{"formula": "rhombohedral PdSrF6", "sg": "R-3m", "case": "(11-20) slab, 14.5 Å thick", "xc": "HSE06 hybrid DFT", "mean NN distance [Å]": 1.991, "separation of the film's two opposite outermost atomic planes [Å]": 13.64, "min. internuclear distance [Å]": 1.886}
{"formula": "tetragonal TlGd", "sg": "P4/mmm", "xc": "r2SCAN meta-GGA", "mean Gd Bader volume [Å^3]": 21.3, "mean Tl Bader volume [Å^3]": 33.5}
{"formula": "a-Ge33As12Se55 (at.%)", "xc": "r²SCAN+rVV10", "remark": "a learned potential made the glass; this method failed its lab check; its conductivities tend to be low", "Allen-Feldman thermal conductivity at 100 K [W/mK]": 0.147, "Allen-Feldman thermal conductivity at 150 K [W/mK]": 0.158, "Allen-Feldman thermal conductivity at 200 K [W/mK]": 0.163, "Allen-Feldman thermal conductivity at 250 K [W/mK]": 0.165, "Allen-Feldman thermal conductivity at 400 K [W/mK]": 0.168, "Allen-Feldman thermal conductivity at 500 K [W/mK]": 0.169}
{"formula": "rhombohedral ScY3Ba3Se8", "sg": "R-3m", "xc": "r²SCAN+rVV10", "theoretical bandgap energy [eV]": 0.00}
{"formula": "orthorhombic IrRuO5", "sg": "Cmcm", "xc": "r²SCAN+rVV10", "V/N [Å3/atom]": 11.8}
{"formula": "MnPtSe4", "sg": "C2/m", "xc": "r²SCAN+rVV10", "elastic modulus c11 [GPa]": 41.2, "elastic modulus c12 [GPa]": 37.5, "elastic modulus c13 [GPa]": 28.0, "elastic modulus c22 [GPa]": 139, "elastic modulus c23 [GPa]": 25.8, "elastic modulus c33 [GPa]": 114}
{"formula": "trigonal Ga2VTi3N2", "sg": "P3m1", "xc": "r2SCAN meta-GGA", "D(E_F) [per eV per atom]": 0.38}
{"formula": "trigonal Ge11C", "sg": "P3m1", "xc": "MACE-MPA-0 (machine-learned potential)", "elastic tensor component C44 [GPa]": 33.82, "polycrystalline Poisson's ratio ν (Hill average)": 0.259, "Vickers hardness (empirical model) [GPa]": 5.953, "polycrystalline longitudinal sound velocity [km s⁻¹]": 4.852, "S-wave velocity of the polycrystalline material [km s⁻¹]": 2.768, "Debye characteristic temperature from elastic data [K]": 327.8}
{"formula": "orthorhombic AlMgNOF6", "sg": "Ima2", "xc": "r²SCAN+rVV10", "V/N [Å3/atom]": 12.2}
{"formula": "orthorhombic Nb3TaAsN3", "sg": "Pmm2", "xc": "rev-vdW-DF2", "remark": "doubtful: it includes the strain energy of another functional's geometry", "formation energy [eV atom⁻¹]": -0.90}
{"formula": "trigonal GaLuTeO6", "sg": "P312", "xc": "r2SCAN meta-GGA", "electric field gradient (EFG) V_zz at lutetium nuclei [×10²¹ V/m²]": -6.54, "EFG asymmetry parameter η at the Lu site": 0.00, "abs(C_Q) for Lu [MHz]": 552, "highest-frequency Lu NQR line [MHz]": 118, "electric field gradient (EFG) V_zz at gallium nuclei [×10²¹ V/m²]": 1.97, "EFG asymmetry parameter η at the Ga site": 0.00}
{"formula": "tetragonal Ti4SrBa3O12", "sg": "I4mm", "case": "Ba 3d core level, reference: barium, in space group 229", "xc": "r2SCAN meta-GGA", "binding energy relative to the valence band maximum [eV]": 777.29, "XPS chemical shift [eV]": -3.21, "initial-state shift [eV]": -4.94, "relaxation contribution to the binding energy shift [eV]": 1.73}
{"formula": "NH3BH3", "sg": "Cmc21", "xc": "r²SCAN+rVV10", "F_vib(50 K) [meV/atom]": 245, "F_vib(100 K) [meV/atom]": 244, "F_vib(200 K) [meV/atom]": 239, "F_vib(298 K) [meV/atom]": 231, "F_vib(600 K) [meV/atom]": 189, "F_vib(1000 K) [meV/atom]": 99}
{"formula": "orthorhombic AlGaCo", "sg": "Pnma", "xc": "r2SCAN meta-GGA", "elastic modulus c11 [GPa]": 233, "elastic modulus c12 [GPa]": 75.3, "elastic modulus c13 [GPa]": 109, "elastic modulus c22 [GPa]": 220, "elastic modulus c23 [GPa]": 39.3, "elastic modulus c33 [GPa]": 168}
{"formula": "hexagonal InTa4C2As", "sg": "P-6m2", "case": "point defect P_As, 1/4 substitution", "xc": "r²SCAN+SOC", "D(E) averaged from about 0.4 eV below to about 0.4 eV above E_F [states/eV per atom]": 0.359}
{"formula": "ZnInAsTe", "sg": "R3m", "case": "self-trapped hole", "xc": "r²SCAN+rVV10", "remark": "no self-trapped carrier was found", "self-trapping energy E_ST [eV]": 0.00}